SevenNet-l3i5 (machine-learned potential) gives CdZrH6 (R-3m) a conventional cell volume (hexagonal axes, 24 atoms) of 195.3 Å³. r²SCAN predicts that Na2Sr2(O2)3 (I213) has a unit cell volume (Z = 4) of 534.0 Å³ and a volume per atom of 13.35 Å³. PBEsol predicts that LiLuTe2 (P-3m1) has a cell volume V of 105.6 Å³ and a number of atoms in the cell of 4. r²SCAN gives ZnPb4Se4Te (I4mm) a unit cell volume (Z = 2) of 585.6 Å³ and a volume per atom of 29.28 Å³. r²SCAN predicts that InGaSe2 (R3m) has a cell volume (hexagonal axes) of 283.6 Å³ and a number of formula units Z of 3. rVV10 gives V3Mo3Sb2 (R32) a unit cell volume (hexagonal axes, Z = 3) of 387.5 Å³. PBEsol gives LiTa6C6F2 (P-4m2) a unit cell volume of 168.2 Å³ and a number of formula units Z of 1. PET-OMat-S (machine-learned potential) gives Cd4MnSeTe4 (R3m) (remark: not the ground state) a volume of the conventional unit cell (hexagonal axes, Z = 3) of 1024 Å³. PBE+D3(BJ) gives Sb4Se3Te2S (Pm) a unit cell volume (10 atoms) of 275.6 Å³. SCAN gives CuAl3 (Pm-3m) a unit-cell volume of 58.64 Å³, a number of formula units Z of 1 and a volume per atom of 14.66 Å³. PBEsol predicts that CaCu2Si2N (I4/mmm) has a volume of the unit cell of 173.9 Å³ and a number of atoms in the cell of 12. r²SCAN predicts that BaCe(PO4)2 (C2/c) has a volume of the conventional unit cell (Z = 4) of 633.6 Å³. r²SCAN gives Ir3InB (R-3m) a volume of the unit cell (hexagonal axes, Z = 6) of 433.2 Å³. LDA gives rhombohedral bismuth iodide (R-3) a cell volume (hexagonal axes, 24 atoms) of 952.1 Å³ and a volume per atom of 39.67 Å³. MACE-MPA-0 (machine-learned potential) predicts that La3BiO4Cl4 (I4mm) has a unit cell volume of 474.5 Å³ and a number of formula units Z of 2. r²SCAN predicts that BaNb4O10 (Pmm2) has a conventional cell volume (15 atoms) of 201.0 Å³. LDA gives KSrSiO3F (P-6m2) a volume of the unit cell of 118.3 Å³ and a number of formula units Z of 1. LDA predicts that Pb4SSe2Te (P4mm) has a unit-cell volume of 223.8 Å³ and a number of formula units Z of 1. r²SCAN gives MgFeO4 (Pnc2) a volume of the conventional unit cell (Z = 2) of 118.3 Å³. r²SCAN gives Ru5Si3 (Pbam) a unit-cell volume of 205.8 Å³, a number of atoms in the cell of 16 and a volume per atom of 12.86 Å³. SevenNet-0 (machine-learned potential) gives Sc2PtAl4Sn2 (I4/mmm) a unit-cell volume of 362.2 Å³ and a number of atoms in the cell of 18. r²SCAN+rVV10 predicts that IrTeF7 (P-1) has a conventional cell volume of 270.9 Å³, a number of formula units Z of 2 and a volume per atom of 15.05 Å³. r²SCAN+D3(BJ) gives C7H3F2Bi (P21/m) a cell volume V (26 atoms) of 346.9 Å³ and a volume per atom of 13.34 Å³. r²SCAN+D3(BJ) gives Sn3S4Se2 (Cm) a unit-cell volume of 433.0 Å³ and a number of formula units Z of 2. CHGNet 0.3.0 (machine-learned potential) gives PtCu (Pm-3m) a cell volume V of 27.64 Å³ and a number of formula units Z of 1. r²SCAN predicts that CoNi5Ga3GeAs2 (Pmn21) has a unit-cell volume of 317.8 Å³ and a number of formula units Z of 2. r²SCAN gives BeB2O4 (Cc) a conventional cell volume of 398.7 Å³, a number of formula units Z of 8 and a volume per atom of 7.120 Å³. PBE predicts that HfRuPdSi2 (I-4m2) has a unit cell volume of 156.0 Å³ and a number of formula units Z of 2. r²SCAN gives W2NiIr3Co2 (Pm) (remark: doubtful: the cells may be in different spin or electronic states, so their differences needn't come from the stated change) a volume of the conventional unit cell (8 atoms) of 104.8 Å³ and a volume per atom of 13.10 Å³. r²SCAN gives Cd3HgS3Se (P4/mmm) a unit cell volume of 170.0 Å³ and a number of atoms in the cell of 8. PET-OMAD-S (machine-learned potential) gives Ge2SiC (Cm) a cell volume of 277.0 Å³ and a number of atoms in the cell of 16. revTPSS predicts that α-dibismuth trimolybdenum dodecaoxide has a unit-cell volume (Z = 4) of 960.8 Å³.